Simulation summary

Y2O3 in P21/m / r2SCAN meta-GGA / hole mass (at 7° from [10−1]) 0.72 m_e / hole mass (along b) 3.1 m_e / hole mass (at 8° from [101]) 4.5 m_e
orthorhombic K2NaVS4 in Pmn21 / r²SCAN+rVV10 / hole mass (along c) 1.0 m_e / hole mass (along a) 3.5 m_e / hole mass (along b) 6.7 m_e
weberite-type La3TaO7 / r2SCAN meta-GGA / hole mass (along b) 1.1 m_e / hole mass (along a) 3.8 m_e / hole mass (along c) 5.6 m_e
K2W2O7 in P21/c / r2SCAN meta-GGA / hole mass (along a) 0.96 m_e
orthorhombic Cs2CaTe2 in Ibam / r²SCAN+rVV10 / hole mass (along b) 0.96 m_e / hole mass (along c) 1.1 m_e / hole mass (along a) 3.9 m_e
triclinic Na3MgMn2O6 in P1 / r²SCAN+U / hole mass (at 21° from the normal to the ac plane) 8.5 m_e / hole mass (at 23° from [10−1]) 17 m_e / hole mass (at 15° from [111]) 47 m_e
monoclinic BaAu(SeO3)2 in C2/c / r2SCAN meta-GGA / hole mass (along b) 4.6 m_e / hole mass (at 27° from the normal to the bc plane) 29 m_e
orthorhombic CsAgHgS2 in Cmme / r²SCAN+rVV10 / hole mass (along b) 0.55 m_e / hole mass (along a) 0.94 m_e / hole mass (along c) 1.5 m_e
tetragonal Cs2NbSBr5 in I4mm / r²SCAN+rVV10 / hole mass (in the ab plane) 3.0 m_e / hole mass (along c) 1.1 m_e
tetragonal NaInPo2 in I4/mcm / r²SCAN+rVV10 / hole mass (in the ab plane) 0.47 m_e / hole mass (along c) 1.5 m_e
monoclinic NaNpI4 in C2/m / r²SCAN+rVV10 / hole mass (along b) 1.3 m_e / hole mass (at 13° from the normal to the ab plane) 2.3 m_e / hole mass (at 13° from a) 7.4 m_e
tetragonal C4H12BrN in P4/nmm / r²SCAN+rVV10 / hole mass (in the ab plane) 7.9 m_e / hole mass (along c) 10 m_e
TlFeIrO6 in P312 / r²SCAN+U / hole mass (in the ab plane) 3.2 m_e / hole mass (along c) 1.8 m_e
monoclinic Pm2(CN2)S2 in C2/m / r2SCAN meta-GGA / hole mass (at 15° from a) 1.1 m_e / hole mass (along b) 1.7 m_e / hole mass (at 15° from the normal to the ab plane) 2.1 m_e
LiNb3Cl8 in Cmce / r2SCAN meta-GGA / hole mass (along a) 1.2 m_e / hole mass (along c) 1.9 m_e / hole mass (along b) 2.4 m_e
monoclinic CsHf2Br9 in P2/c / r²SCAN+rVV10 / hole mass (at 10° from [10−1]) 3.3 m_e / hole mass (along b) 3.7 m_e / hole mass (at 6° from [101]) 8.4 m_e
C12H10Hg in P21/c / r²SCAN+rVV10 / hole mass (along a) 0.86 m_e / hole mass (normal to the ab plane) 10 m_e / hole mass (along b) 14 m_e
tetragonal K3AuBr2 in I4/mmm / r²SCAN+rVV10 / hole mass (in the ab plane) 3.2 m_e
monoclinic CuN2F2 in C2/m / r²SCAN+rVV10 / hole mass (along a) 4.2 m_e / hole mass (along b) 18 m_e
Sn2SeS3 in R-3m / r²SCAN+rVV10 / hole mass (in the ab plane) 1.5 m_e / hole mass (along c) 0.70 m_e
rhombohedral LaIn2GaBr6 in R3 / r²SCAN+rVV10 / hole mass (in the ab plane) 0.78 m_e / hole mass (along c) 2.5 m_e
rhombohedral CsCeS2 in R-3m / r²SCAN+rVV10 / hole mass (in the ab plane) 25 m_e
tetragonal EuMnSbF in P4/nmm / r2SCAN meta-GGA / hole mass (in the ab plane) 46 m_e
trigonal ZnRhPuO6 in P-31c / r2SCAN meta-GGA / hole mass (in the ab plane) 2.1 m_e / hole mass (along c) 16 m_e